r²SCAN0 run on D-type Er2S3 finished: unit cell volume = 689.4 Å³, number of formula units Z = 6
PET-OMat-S (machine-learned potential) run on Ba3SrBi2 [Immm] finished: unit-cell volume (12 atoms) = 543.7 Å³
r2SCAN meta-GGA run on CoZn5 [R32] finished: conventional cell volume (hexagonal axes) = 232.0 Å³, number of formula units Z = 3
DFT (PBE) run on ZrHfCu2 [Pmma] finished: cell volume = 139.1 Å³, number of atoms in the cell = 8
r2SCAN meta-GGA run on Zr2RuVN4 [P3m1] finished: volume of the unit cell (Z = 1) = 86.17 Å³
r2SCAN meta-GGA run on ThIr2Si2 [I4/mmm] finished: volume of the conventional unit cell = 171.4 Å³, number of atoms in the cell = 10, volume per atom = 17.14 Å³
RPBE run on MgO2 [Fm-3m] finished: cell volume V (12 atoms) = 126.2 Å³
rVV10 run on GeSbTe [Pnna] finished: cell volume (24 atoms) = 805.9 Å³, volume per atom = 33.58 Å³
r²SCAN+rVV10 run on AcGa2 [P6/mmm] finished: unit-cell volume (Z = 1) = 77.13 Å³
r2SCAN meta-GGA run on Zr2PbP [P63/mmc] finished: cell volume V = 174.8 Å³, number of atoms in the cell = 8
MACE-MPA-0 (machine-learned potential) run on Zr3Sc5Fe2Co6 [C2] finished: cell volume V (Z = 2) = 499.0 Å³, volume per atom = 15.59 Å³
DFT (PBEsol) run on K2TaBr6 [Fm-3m] finished: unit cell volume = 1103 Å³, number of atoms in the cell = 36, volume per atom = 30.63 Å³
DFT (PBE) run on RuAl [P213] finished: cell volume V = 112.9 Å³, number of atoms in the cell = 8
r2SCAN meta-GGA run on Heusler Ni2MnSn [Fm-3m] finished: unit-cell volume = 218.1 Å³, number of atoms in the cell = 16
rev-vdW-DF2 run on Ge2SbGaTe5 [P3m1] finished: volume of the conventional unit cell = 255.6 Å³, number of atoms in the cell = 9
r2SCAN meta-GGA run on Y2Si3O9 [P6_3/mcm] finished: unit cell volume = 373.0 Å³, number of formula units Z = 2, volume per atom = 13.32 Å³
r2SCAN meta-GGA run on Al4ZrTiO10 [Amm2] finished: unit cell volume = 340.6 Å³, number of formula units Z = 2, volume per atom = 10.64 Å³
HSE06+D3 run on ScHf(CN2)2N [P-1] finished: unit cell volume = 697.7 Å³, number of formula units Z = 6
r2SCAN meta-GGA run on Ba2YSnO6 [Fm-3m] finished: unit-cell volume (Z = 4) = 623.6 Å³
r2SCAN meta-GGA run on CrFe2Pt9 [P4/mmm] finished: volume of the unit cell = 176.6 Å³, number of atoms in the cell = 12, volume per atom = 14.72 Å³
r2SCAN meta-GGA run on NaF3 [P-3c1] finished: unit cell volume = 280.6 Å³, number of atoms in the cell = 24, volume per atom = 11.69 Å³
MACE-MPA-0 (machine-learned potential) run on BaCaRu2O6 [Fm-3m] finished: conventional cell volume = 513.0 Å³, number of formula units Z = 4
DFT (PBEsol) run on Heusler LuPd2In [Fm-3m] finished: unit cell volume (16 atoms) = 289.4 Å³, volume per atom = 18.09 Å³
r²SCAN+rVV10 run on LiAgBr2 [P-4m2] finished: cell volume = 107.6 Å³, number of atoms in the cell = 4